First-principles data

Formula	Space group	experimental value	Theory	Result
Cd4AtCl7	P1, triclinic	-	DFT-PBEsol	density ρ 3.734 g/cm^3; average nearest-neighbor distance 2.498 Å; lattice parameter along the a axis 6.885 Å; lattice parameter b 7.134 Å; cell parameter along the c axis 8.506 Å; mean At–neighbor distance (2 nearest neighbors) 2.817 Å
m-ZrO2	-	density = 5.7 g/cm³ (monoclinic, given as specific gravity), cohesive energy = 7.59 eV per atom (atomization enthalpy at 298 K, from measured heats, thermochemical cycle)	DFT-r2SCAN	density ρ 5.78 g/cm^3; E_coh per atom 7.53 eV atom⁻¹